With r²SCAN, we obtain for Mo4 Na6 O21 U2 (P-1) a cell volume (33 atoms) of 466.0 Å³.
Calculations on C1 Nb1 Si1 W1 (Pmm2) with MACE-MPA-0 (machine-learned potential) yield a unit cell volume of 53.75 Å³ and a number of atoms in the cell of 4.
Calculations on MgZn3Se4 (C2/m) with optPBE-vdW yield a cell volume V of 330.6 Å³, a number of formula units Z of 2 and a volume per atom of 20.66 Å³.
With GGA-PBE, we obtain for Al1 Ga1 In1 N3 (Cm) a conventional cell volume of 305.5 Å³, a number of atoms in the cell of 24 and a volume per atom of 12.73 Å³.
Calculations on BaSc2S4O12 (P-1) with MACE-MPA-0 (machine-learned potential) yield a cell volume (19 atoms) of 305.5 Å³.
Calculations on Ba2 C4 Sc1 (I4/mmm) with r²SCAN yield a unit-cell volume of 281.4 Å³ and a number of formula units Z of 2.
With HSE, we obtain for In7 Sb3 Te6 (C2) a conventional cell volume (Z = 2) of 1151 Å³.
With r2SCAN+U, we obtain for BaMnO3 (Pm-3m) a unit cell volume of 59.65 Å³, a number of formula units Z of 1 and a volume per atom of 11.93 Å³.
Calculations on AgZnNO4 (I-4) with r²SCAN yield a volume of the unit cell of 173.9 Å³, a number of formula units Z of 2 and a volume per atom of 12.42 Å³.
Calculations on CsGeSb (P3m1) with LDA yield a volume of the conventional unit cell (3 atoms) of 100.3 Å³.
Calculations on Cd1 Mg1 O6 Sn2 (Pm) with GGA-PBEsol yield a cell volume V of 141.2 Å³ and a number of formula units Z of 1.
With LDA, we obtain for F1 Li1 Se1 Sr1 (P4/nmm) a unit-cell volume (Z = 2) of 143.5 Å³.